Computed values

With r2SCAN+rVV10, we obtain for P63/mmc strontium(10-10)/Fd-3m bismuth ruthenate (111), coincidence cell 2 a work of separation of 2.94 J/m^2, a shortest film–substrate distance of 2.25 Å and a V_CPD of -2.52 eV.
With r2SCAN+rVV10, we obtain for titanium aluminide (101) deposited on zirconia(100) (polar orthorhombic hafnia structure) (remark: this method failed a lab check: a work of adhesion's change between two substrates) a work of separation of 2.15 J/m^2, a work of adhesion (capped at twice the metal surface energy) of 2.15 J/m^2 and a contact angle θ of 87 deg.
With r2SCAN+rVV10, we obtain for F-43m BP(110) on P42/mnm TiO2(110) a work of separation of 0.744 J/m^2, a shortest film–substrate distance of 1.46 Å and an interface dipole of -0.0219 eV.
With r2SCAN+rVV10, we obtain for P63mc cadmium sulfide (10-10)/Pnnm indium monosulfide (010) a work of separation of 0.663 J/m^2, a shortest film–substrate distance of 2.55 Å and an interface dipole of -0.556 eV.
With r2SCAN+rVV10, we obtain for I-4 trinickel phosphide (100)/Fm-3m tantalum nitride (100) a work of separation of 3.31 J/m^2, a shortest film–substrate distance of 1.91 Å and a V_CPD of 1.69 eV.
With r2SCAN+rVV10, we obtain for Pm-3m TaIr3(110)/Cmc21 HfGeTe4(010) (remark: this method failed a lab check: work of separation) a work of separation of 2.18 J/m^2.
With r2SCAN+rVV10, we obtain for Pnma zirconium(IV) nitride (100)/I41/a BaAu2O4(100) a work of separation of 3.28 J/m^2, a shortest film–substrate distance of 1.95 Å and an interface dipole of 0.32 eV.
With r2SCAN+rVV10, we obtain for R-3m bismuth selenide (0001)/F-43m silicon carbide (110) a work of separation of 0.66 J/m^2, a shortest film–substrate distance of 2.03 Å and an interface dipole of -0.31 eV.
With r2SCAN+rVV10, we obtain for P41212 MgAs4(100) on P4mm BaTiO3(110) a work of separation of 0.78 J/m^2, a shortest film–substrate distance of 1.86 Å and an interface dipole of 0.86 eV.
With r2SCAN+rVV10, we obtain for P-3m1 MgO2H2(0001)/F-43m indium phosphide (111)A, coincidence cell 2 a work of separation of 0.445 J/m^2, a shortest film–substrate distance of 2.31 Å and an interface dipole of -2.17 eV.
Calculations on Fm-3m holmium arsenide (100)/P-3m1 zirconium ditelluride (0001) with r2SCAN+rVV10 yield a work of separation of 0.49 J/m^2, a shortest film–substrate distance of 3.29 Å and a V_CPD of -1.02 eV.
With r2SCAN+rVV10, we obtain for Pb(001) on B-ended VB2(0001) (aluminium diboride structure) a work of separation of 1.55 J/m^2, a work of adhesion (capped at twice the metal surface energy) of 0.93 J/m^2, a contact angle θ of 0 deg and a vertical distance across the interface of 2.41 Å.
Calculations on Fm-3m ScN(100) on Pca21 ZrO2(100) with r2SCAN+rVV10 yield a work of separation of 1.86 J/m^2, a shortest film–substrate distance of 2.02 Å and an interface dipole of -1.68 eV.
With r2SCAN+rVV10, we obtain for P21/c Mg3P2O8(011) on Fm-3m HfO2(110) a work of separation of 1.40 J/m^2, a shortest film–substrate distance of 1.95 Å and an interface dipole of 1.82 eV.
Calculations on Fm-3m sodium fluoride (100)/I-42m Zr3GeO8(001) with r2SCAN+rVV10 yield a work of separation of 0.518 J/m^2, a shortest film–substrate distance of 2.14 Å and an interface dipole of -1.89 eV.
With r2SCAN+rVV10, we obtain for P63/mmc Be(10-11) on I41/amd TaBO4(100) (remark: this method failed a lab check: work of separation) a work of separation of 1.44 J/m^2.
With r2SCAN+rVV10, we obtain for Pm-3m neodymium hexaboride (111)/P63/mmc vanadium aluminum carbide (0001) a work of separation of 4.30 J/m^2, a shortest film–substrate distance of 2.29 Å and a V_CPD of -0.750 eV.
Calculations on P63/mmc PtSn(10-11)/Im-3m molybdenum(110) with r2SCAN+rVV10 yield a work of separation of 3.44 J/m^2, a shortest film–substrate distance of 2.54 Å and a V_CPD of -0.0461 eV.
Calculations on Pbca zinc monoarsenide (100)/I-43d bismuth germanate (100) with r2SCAN+rVV10 yield a work of separation of 0.85 J/m^2, a shortest film–substrate distance of 1.80 Å and an interface dipole of -0.38 eV.
With r2SCAN+rVV10, we obtain for P21/c barium orthotitanate (10-1)/F-43m NbRuSb(110) a work of separation of 1.57 J/m^2, a shortest film–substrate distance of 1.95 Å and an interface dipole of -2.26 eV.
With r2SCAN+rVV10, we obtain for Fm-3m yttrium nitride (100)/I-42d silver aluminum telluride (110) a work of separation of 0.67 J/m^2, a shortest film–substrate distance of 1.85 Å and an interface dipole of -1.85 eV.
With r2SCAN+rVV10, we obtain for CuPd(110) deposited on Mg-terminated potassium magnesium fluoride (001) (cubic perovskite structure) (remark: this method failed a lab check: a work of adhesion's change between two substrates) a work of separation of 0.60 J/m^2, a work of adhesion (capped at twice the metal surface energy) of 0.60 J/m^2 and a contact angle θ of 134 deg.
With r2SCAN+rVV10, we obtain for Cm InGa3N4(010) [wurtzite (11-20)]/P4/nmm bismuth oxybromide (001) a work of separation of 0.527 J/m^2, a shortest film–substrate distance of 2.73 Å and an interface dipole of 0.593 eV.
Calculations on Cmcm indium phosphate (010)/P42/mnm titanium dioxide (101) with r2SCAN+rVV10 yield a work of separation of 0.854 J/m^2, a shortest film–substrate distance of 1.89 Å and an interface dipole of 1.59 eV.